DFT results

Al$_2$Se$_3$ (space group Imm2), T = 300 K | r²SCAN+rVV10 | frequency below which heat is carried in 100 nm grains (50%): 69 cm-1 | frequency below which heat is carried in 100 nm grains (90%): 129 cm-1
BaZn$_3$ (space group Pmmn) | r2SCAN | absorption of a small sphere in water (400 to 700 nm): 21 μm²/μm³ | absorption of a small sphere in water (700 to 1350 nm): 4.6 μm²/μm³
orthorhombic BiMnO$_3$(100), film 11.2 angstroms in thickness | LDA | net magnetic moment: 0.80 μB per atom
Cu$_{15}$Zn$_4$In (space group P4/mmm) | r2SCAN | reflectance (450 nm): 47 % | reflectance (550 nm): 69 % | reflectance (633 nm): 88 % | reflectance (650 nm): 91 %
Rb$_3$P$_6$N$_{11}$ (space group P4$_1$32) | r2SCAN | mean linear thermal expansion at 300 K: 6.1 ppm/K | mean linear thermal expansion from 300 to 1000 K: 7.4 ppm/K | fully quasi harmonic thermal expansion at 300 K: 6.3 ppm/K | mean Gruneisen parameter at 300 K: 0.72 | thermal pressure at 300 K: 1.2 MPa/K | zero point swelling: 0.75 % of volume
V$_2$CoB$_2$ (space group P4/mbm) | r2SCAN | interband ε2 (0.5 eV): 45 | interband ε2 (0.75 eV): 36 | interband ε2 (1 eV): 30 | interband ε2 (1.25 eV): 32 | interband ε2 (1.5 eV): 32 | interband ε2 (2 eV): 25
MgO (space group Fm-3m), F on O's site next to Ti on Mg's site | r2SCAN | binding energy (positive if they attract) (F_O(+1) + Ti_Mg(+2) → F_O–Ti_Mg(+3)): -1.22 eV | binding energy (positive if they attract) (F_O(+1) + Ti_Mg(+1) → F_O–Ti_Mg(+2)): -0.68 eV | binding energy (positive if they attract) (F_O(+1) + Ti_Mg(0) → F_O–Ti_Mg(+1)): 0.03 eV
SiBiP (space group Cc) | r²SCAN+rVV10 | formation energy: -0.07 eV per atom
Ba3HfSnSe4S3 (space group P63), (10-10) surface | r²SCAN+rVV10 | surface energy: 0.59 J/m²
IrCo$_7$(11$\bar{2}$0) (space group R$\bar{3}$m), film 3.8 angstroms in thickness | PBEsol | net magnetic moment: 1.59 μB per atom
Ca2SiSe4 (space group Ama2), at 300 K | r²SCAN+rVV10 | lattice thermal conductivity (a): 0.49 W/(m K) | lattice thermal conductivity (b): 0.51 W/(m K) | lattice thermal conductivity (c): 0.59 W/(m K)
Zn$_3$MnO$_4$ (space group Pmn2$_1$) | r²SCAN+U | magnetisation: 0.60 T
In$_2$AlN$_3$(10$\bar{1}$0) (space group P$\bar{3}$m1), film 13.6 angstroms in thickness | r2SCAN | work function: 5.08 eV
Ba2CuTeO6 (space group I4/mmm, tetragonal), Se incorporated on the Te sublattice (Se_Te), site fraction 1/4 | TM | net spin moment of the cell: 3.955 μB | largest spin moment on one atom: 0.634 μB
Ti6Ni5Ru (space group C2/m) | r2SCAN | mean Bader charge (Ti): 1.30 e | mean Bader charge (Ni): -1.24 e | mean Bader charge (Ru): -1.63 e
YTaN$_2$ (space group P6$_3$/mmc) | r2SCAN | shear modulus: 175 GPa | Young's modulus: 429 GPa | Poisson ratio: 0.23 | density: 10.3 g/cm³ | hydrostatic bulk modulus: 260 GPa | universal anisotropy index: 0.01
Ra$_2$RhNbO$_6$ (space group Fm$\bar{3}$m) | r2SCAN | distance to the next valence band: 0.00 eV
KVS$_2$O$_8$ (space group C2/m) | PBEsol | density of states within about 0.4 eV of the Fermi level: 0.272 states/eV per atom | spin polarisation near the Fermi level: 100 % | largest spin moment on one atom: 1.621 μB
Tm2Mo2C3 (space group C2/m), (100) surface, ending in half a plane of C over Tm | r2SCAN | tensile surface stress averaged over directions: 0.2 N/m
CaVP4O12 (space group C2/c) | r²SCAN+U | bulk modulus: 53 GPa
Ti$_3$Se$_4$ (space group P6$_3$/m) | PBEsol | bulk modulus: 68 GPa
Y$_2$RuO$_6$ (space group P2$_1$/c) | r²SCAN shifted to the HSE06 gap | refractive index at long wavelengths: 2.63 | electronic permittivity: 6.90 | refractive index at 589 nm: 2.97 | birefringence at long wavelengths: 0.309 | birefringence at 589 nm: 0.335 | onset of direct absorption at 1 per μm: 1.41 eV
FeSbTe (space group P2/m) | r2SCAN | states at Fermi level with spin-orbit coupling: 0.34 per eV per atom
rhombohedral graphite (C) (space group R-3m) | r²SCAN+rVV10 | bulk modulus: 164 GPa [experimental value: C (diamond, Fd-3m): bulk modulus 443 GPa (298 K)]